First-principles data

Q: What does HSE12 give for AlN (No. 160) (remark: doubtful: it includes the strain energy of another functional's geometry)?
A: The ΔE relative to the WZ phase is 17.11 meV atom⁻¹.